Computed values

compound  symmetry  method  remark  result
tetragonal Fe2Co3Pt3  #99  GGA-PBEsol  another spin order may be lower  total magnetization 11.60 μB per formula unit
hexagonal Co3Ni  #187  SOGGA11  -  magnetic moment 5.53 μB per formula unit
cubic Rb4NaNp3O12  #229  r²SCAN  -  net moment 0.00 μB/formula unit
monoclinic Ti4Ta2C5  #12  r²SCAN  -  net magnetic moment 0.00 μB per formula unit
Sc2Os5B4  Pbam  r²SCAN  -  total spin moment 0.00 μB per formula unit
rhombohedral FeCoNi2  #166  GGA-PBEsol  another spin order may be lower  magnetic moment 5.36 μB/formula unit
tetragonal MgZr4N5  #87  r2SCAN+rVV10  -  magnetic moment per formula unit 0.00 μB
orthorhombic CoZnSiO4  #74  DFT-LDA  -  total magnetic moment 0.00 μB/formula unit